DFT results

tetragonal VW7 intermetallic in P4/mmm, no. 123 by DFT-r2SCAN -> V-site V_zz 0.03 ×10²¹ V/m²
cubic CaYAgGe (calcium yttrium silver germanide) in F-43m, no. 216 by DFT-r2SCAN -> Drude plasma energy ħΩ_p 3.79 eV, square root of the mean-square Fermi velocity 6.04 ×10⁵ m/s, ρ_0λ product 22.5 ×10⁻¹⁶ Ω m²
In0.125Al0.25Ga0.625N–In0.125Al0.375Ga0.5N heterointerface, (10−10) orientation, at the in-plane lattice constant of GaN by HSE06 + spin-orbit coupling -> calculated energy gap of In0.125Al0.25Ga0.625N 3.226 eV, calculated energy gap of In0.125Al0.375Ga0.5N 3.269 eV
monoclinic LaAgGeTe3 in P2_1/m, no. 11, for T = 300 K by r²SCAN+rVV10 -> a-axis κ_ph within one 100 nm crystallite 0.57 W/(m K), b-axis lattice thermal conductivity of a single 100 nm grain 1.1 W/(m K), intragrain lattice thermal conductivity along c for a grain size of 100 nm 0.61 W/(m K)